Computed values

m-ZrO2, bismuth incorporated on the zirconium sublattice (Bi_{Zr}), 1 in 16
functional: r2SCAN+D3(BJ)-ATM
substitution energy: 8.87 eV

Cl6 K1 Na2 Sb1 (space group R3, rhombohedral), strontium incorporated on the sodium sublattice (Sr_{Na}) (site 1 of 2), 1 in 8
functional: MACE-MPA-0 (machine-learned potential)
substitution energy: -2.07 eV

Lu2 O3 (space group R-3c, rhombohedral), sulfur incorporated on the oxygen sublattice (S_{O}), 1 in 18
functional: r2SCAN+D4
substitution energy: 3.40 eV

Ir3 Ru1 Si4 Y2 (space group P-4m2, tetragonal), germanium incorporated on the silicon sublattice (Ge_{Si}) (site 2 of 3), 1 in 16
functional: DFT (r2SCAN)
substitution energy: 0.69 eV

1T-TiS2, antimony incorporated on the sulfur sublattice (Sb_{S}), 1 in 18
functional: PET-MAD-S 1.6+D3(BJ) (machine-learned potential)
substitution energy: 2.34 eV

ScIn2AlN4 (space group R3m), Pb substituting for Al, 1 in 4
functional: rev-vdW-DF2
remark: doubtful: it includes the strain energy of another functional's geometry
substitution energy: 5.60 eV

LaFeIrSi2 (space group I-4m2), Ca substituting for La, 1 in 5
functional: hybrid DFT (HSE06)
remark: doubtful: it includes the strain energy of another functional's geometry
substitution energy: 1.05 eV

ScAlO3 perovskite, lead incorporated on the scandium sublattice (Pb_{Sc}), 1 in 8
functional: r2SCAN+rVV10
substitution energy: 8.33 eV

C4 Ta3 Ti5 (space group Cm, monoclinic), boron incorporated on the carbon sublattice (B_{C}) (next to 2 Ta and 4 Ti), 1 in 8
functional: MS1
remark: doubtful: it includes the strain energy of another functional's geometry
substitution energy: 0.90 eV

C1 Hf2 N2 V1 (space group P3m1, trigonal), zirconium incorporated on the hafnium sublattice (Zr_{Hf}) (next to 6 N), 1 in 8
functional: BEEF-vdW
remark: doubtful: it includes the strain energy of another functional's geometry
substitution energy: 0.14 eV

Ge2 N8 Si3 Zr1 (space group Imm2, orthorhombic), oxygen incorporated on the nitrogen sublattice (O_{N}) (next to 1 Ge and 3 Si), 1 in 16
functional: SCAN+rVV10
remark: doubtful: it includes the strain energy of another functional's geometry
substitution energy: -0.94 eV

BaSi2 (space group R-3m), As substituting for Si (site 2 of 2), 1 in 16
functional: PET-OMat-S (machine-learned potential)
substitution energy: -0.20 eV

Cu1 Ir4 (space group I4/m, tetragonal), gold incorporated on the copper sublattice (Au_{Cu}), 1 in 8
functional: DFT (r2SCAN)
substitution energy: 1.12 eV

PdAgTl2Cl6 (space group Fm-3m), Sn substituting for Tl, 1 in 8
functional: hybrid DFT (HSE06)
remark: doubtful
substitution energy: 1.03 eV

Cu1 Nb4 Si1 (space group P4/mcc, tetragonal), gold incorporated on the copper sublattice (Au_{Cu}), 1 in 4
functional: DFT (LDA)
remark: doubtful: it includes the strain energy of another functional's geometry
substitution energy: 0.05 eV